First-principles data

Formula, Space group, Theory, Result
TiCuSn2, P4/nmm, r2SCAN, "electrons per atom (filled shells, Ti 3d) 3.0; band centre from the Fermi level (filled shells, Ti 3d) -1.48 eV; electrons per atom (filled shells, Cu 3d) 9.7; band centre from the Fermi level (filled shells, Cu 3d) -3.33 eV; electrons per atom (filled shells, Sn 5s) 1.4; band centre from the Fermi level (filled shells, Sn 5s) -7.70 eV"
YMgRhAu, F-43m, r2SCAN, "electrons per atom (filled shells, Y 4d) 2.3; band centre from the Fermi level (filled shells, Y 4d) -2.81 eV; electrons per atom (filled shells, Rh 4d) 8.7; band centre from the Fermi level (filled shells, Rh 4d) -1.97 eV; electrons per atom (filled shells, Au 5d) 9.6; band centre from the Fermi level (filled shells, Au 5d) -5.23 eV"
C12H5N5O2S6, P-1, r2SCAN+rVV10, "electrons per atom (filled shells, N 2p) 3.1; band centre from the valence band top (filled shells, N 2p) -5.72 eV; electrons per atom (filled shells, S 3p) 3.5; band centre from the valence band top (filled shells, S 3p) -5.19 eV"
F6 H4 O4 P1 Sb1, "C2/c, #15", r2SCAN+rVV10, "electrons per atom (filled shells, P 3p) 1.1; band centre from the valence band top (filled shells, P 3p) -5.31 eV; electrons per atom (filled shells, O 2p) 5.0; band centre from the valence band top (filled shells, O 2p) -2.83 eV; electrons per atom (filled shells, F 2p) 5.6; band centre from the valence band top (filled shells, F 2p) -2.26 eV"
Cu2GeSiAs4, I-4, r2SCAN, "electrons per atom (filled shells, Cu 3d) 9.7; band centre from the Fermi level (filled shells, Cu 3d) -2.98 eV; electrons per atom (filled shells, Ge 4s) 1.4; band centre from the Fermi level (filled shells, Ge 4s) -9.19 eV; electrons per atom (filled shells, Ge 4p) 2.4; electrons per atom (filled shells, Si 3p) 2.5"
Au1 Co2 Sn4, "R3̄m, #166", r2SCAN, "electrons per atom (filled shells, Sn 5p) 2.7; band centre from the Fermi level (filled shells, Sn 5p) -3.57 eV"
Pt8 Ti1 Zn2, "C2/m, #12", r2SCAN, "electrons per atom (filled shells, Ti 3d) 2.7; band centre from the Fermi level (filled shells, Ti 3d) -2.92 eV; electrons per atom (filled shells, Pt 5d) 9.0; band centre from the Fermi level (filled shells, Pt 5d) -3.47 eV; electrons per atom (filled shells, Zn 3d) 10; band centre from the Fermi level (filled shells, Zn 3d) -7.34 eV"
I4 K1 Na1 Rb2, "P2/m, #10", r2SCAN+rVV10, "electrons per atom (filled shells, Rb 4p) 6.0; band centre from the valence band top (filled shells, Rb 4p) -9.49 eV; electrons per atom (filled shells, K 3p) 6.0; band centre from the valence band top (filled shells, K 3p) -12.19 eV; electrons per atom (filled shells, I 5p) 5.7; band centre from the valence band top (filled shells, I 5p) -0.60 eV"
Cr1 Cu1 In1 Te3, "P2₁/m, #11", r2SCAN+rVV10, "electrons per atom (filled shells, Cu 3d) 9.8; band centre from the Fermi level (filled shells, Cu 3d) -2.66 eV; electrons per atom (filled shells, In 5s) 1.7; band centre from the Fermi level (filled shells, In 5s) -3.95 eV; electrons per atom (filled shells, In 5p) 1.4; electrons per atom (filled shells, Cr 3d) 4.9"
ordered CaIn₀.₅Ga₀.₅, "P4/mmm, #123", r2SCAN, "electrons per atom (filled shells, In 5s) 1.6; band centre from the Fermi level (filled shells, In 5s) -5.37 eV; electrons per atom (filled shells, In 5p) 2.7; band centre from the Fermi level (filled shells, In 5p) -1.59 eV; electrons per atom (filled shells, Ga 4s) 1.6; band centre from the Fermi level (filled shells, Ga 4s) -5.79 eV"
As1 Fe1 Se1, "P2₁, #4", r2SCAN, "electrons per atom (filled shells, Se 4p) 4.3; band centre from the valence band top (filled shells, Se 4p) -4.08 eV"
Mn7 O12 Sm1, "Im3̄, #204", r2SCAN+U, "electrons per atom (filled shells, Sm 5d) 1.2; band centre from the Fermi level (filled shells, Sm 5d) -4.84 eV; electrons per atom (filled shells, Mn 3d) 4.9; band centre from the Fermi level (filled shells, Mn 3d) -4.78 eV; electrons per atom (filled shells, O 2p) 5.1; band centre from the Fermi level (filled shells, O 2p) -4.66 eV"
As1 Mg1 O6 V1, "P3̄1c, #163", r2SCAN, "electrons per atom (filled shells, V 3d) 2.8; band centre from the valence band top (filled shells, V 3d) -3.47 eV; electrons per atom (filled shells, As 4s) 0.6; band centre from the valence band top (filled shells, As 4s) -8.96 eV; electrons per atom (filled shells, As 4p) 1.1; band centre from the valence band top (filled shells, As 4p) -5.42 eV"
Co3 Ga2 Zr1, "P3̄m1, #164", r2SCAN, "electrons per atom (filled shells, Zr 4d) 3.3; band centre from the Fermi level (filled shells, Zr 4d) -2.91 eV; electrons per atom (filled shells, Co 3d) 7.9; band centre from the Fermi level (filled shells, Co 3d) -2.10 eV; electrons per atom (filled shells, Ga 4s) 1.1; band centre from the Fermi level (filled shells, Ga 4s) -7.48 eV"
Ba3 O9 Os1 Y2, "P3̄m1, #164", r2SCAN, "electrons per atom (filled shells, O 2p) 5.0; band centre from the Fermi level (filled shells, O 2p) -2.87 eV"
Ga3 Ir4 La2 Mg1, "P4̄m2, #115", r2SCAN, "electrons per atom (filled shells, Ga 4s) 1.2; band centre from the Fermi level (filled shells, Ga 4s) -7.10 eV; electrons per atom (filled shells, Ga 4p) 2.2; band centre from the Fermi level (filled shells, Ga 4p) -3.28 eV"